Computed values

| Formula | Space group | Method | Result |
|---|---|---|---|
| tetragonal SrFeH$_8$ | #119 | r²SCAN | cell volume 162.0 Å³; number of formula units Z 2 |
| TaNb2CN2 | C2 | PET-MAD-S 1.6 (machine-learned potential) | cell volume (12 atoms) 133.0 Å³ |
| orthorhombic ZrTiGe$_2$ | #59 | PET-OMat-S (machine-learned potential) | cell volume 142.9 Å³; number of formula units Z 2 |
| triclinic In$_4$Al$_5$Ga$_3$P$_6$As$_6$ | #1 | GGA-PBEsol | cell volume (24 atoms) 555.4 Å³ |
| monoclinic In$_4$S$_4$TeSe | #12 | HSE | cell volume 520.0 Å³; number of formula units Z 2; volume per atom 26.00 Å³ |
| tetragonal PaPoO | #129 | r²SCAN+rVV10 | cell volume 140.4 Å³; number of atoms in the cell 6 |
| tetragonal CoMg$_3$In | #123 | GGA-PBEsol | cell volume 110.3 Å³; number of atoms in the cell 5 |
| KNaSrCaCl6 | R3 | r²SCAN | cell volume (hexagonal axes) 889.7 Å³; number of formula units Z 3 |
| δ′-NbN | #194 | GGA-PBE | cell volume (4 atoms) 42.87 Å³ |
| T2-Mo$_5$SiB$_2$ | - | r²SCAN+rVV10 | cell volume 400.0 Å³; number of atoms in the cell 32 |
| tetragonal ReGaSi | #107 | r²SCAN | cell volume 81.72 Å³; number of formula units Z 2; volume per atom 13.62 Å³ |
| trigonal CoIr$_2$Si$_6$ | #164 | GGA-PBEsol | cell volume 128.9 Å³; number of atoms in the cell 9 |